Simulation summary

According to r²SCAN, La2 Mg1 P3 Rh4 in P$\bar{4}$m2, no. 115 has a mean La Bader volume of 19.8 Å^3, a mean Mg Bader volume of 5.6 Å^3, a mean Rh Bader volume of 19.1 Å^3 and a mean P Bader volume of 17.4 Å^3. At the r²SCAN+U level, Fe3Sb4O6F6 in R3m shows a mean Fe Bader volume of 9.2 Å^3, a mean Sb Bader volume of 21.0 Å^3, a mean O Bader volume of 14.3 Å^3 and a mean F Bader volume of 14.5 Å^3. At the r²SCAN+rVV10 level, Pd1 Sb1 Sr1 in P$\bar{6}$m2, no. 187 shows a mean Sr Bader volume of 19.7 Å^3, a mean Pd Bader volume of 27.4 Å^3 and a mean Sb Bader volume of 33.2 Å^3. At the r²SCAN level, Al2 Pt5 Sr1 in Immm, no. 71 shows a mean Sr Bader volume of 17.3 Å^3, a mean Pt Bader volume of 22.7 Å^3 and a mean Al Bader volume of 5.2 Å^3. According to r²SCAN, BaPdF$_{6}$ (barium hexafluoropalladate) in R$\bar{3}$, no. 148 has a mean Ba Bader volume of 25.9 Å^3, a mean Pd Bader volume of 10.3 Å^3 and a mean F Bader volume of 14.9 Å^3. According to r²SCAN, Cu2 Mn1 Pd1 in Pmmn, no. 59 has a mean Mn Bader volume of 11.1 Å^3, a mean Pd Bader volume of 17.0 Å^3 and a mean Cu Bader volume of 12.4 Å^3. At the r²SCAN level, Cu1 Mg3 Pd1 Rh1 Y3 in P$\bar{6}$, no. 174 shows a mean Y Bader volume of 17.3 Å^3, a mean Mg Bader volume of 8.4 Å^3, a mean Rh Bader volume of 37.7 Å^3, a mean Pd Bader volume of 36.8 Å^3 and a mean Cu Bader volume of 38.5 Å^3. At the r²SCAN level, Cr1 Fe3 Rh6 in P2$_{1}$/m, no. 11 shows a mean Cr Bader volume of 9.9 Å^3, a mean Fe Bader volume of 10.4 Å^3 and a mean Rh Bader volume of 15.6 Å^3. According to r²SCAN, As2 Ga2 Sr1 in P6$_{3}$/mmc, no. 194 has a mean Sr Bader volume of 19.3 Å^3, a mean Ga Bader volume of 19.5 Å^3 and a mean As Bader volume of 31.9 Å^3. According to r²SCAN+rVV10, GeAs (germanium arsenide) in R$\bar{3}$m, no. 166 has a mean Ge Bader volume of 19.9 Å^3 and a mean As Bader volume of 28.2 Å^3. At the r²SCAN level, Ag3 Ga1 In4 La2 in P$\bar{4}$m2, no. 115 shows a mean La Bader volume of 25.4 Å^3, a mean Ag Bader volume of 24.2 Å^3, a mean In Bader volume of 24.3 Å^3 and a mean Ga Bader volume of 21.9 Å^3. According to r²SCAN, Al9 Pt3 Sr2 in C2/c, no. 15 has a mean Sr Bader volume of 17.0 Å^3, a mean Pt Bader volume of 37.8 Å^3 and a mean Al Bader volume of 11.1 Å^3.